Compound	Space group	Case	Theory	Maximum PF/τ at 300 K [×10¹⁰ W/(m K² s)]	Maximum PF/τ at 600 K [×10¹⁰ W/(m K² s)]	Maximum PF/τ at 900 K [×10¹⁰ W/(m K² s)]
CuSbAs2	I-42d, No. 122	electron transport	HSE06 + SOC	13	44	80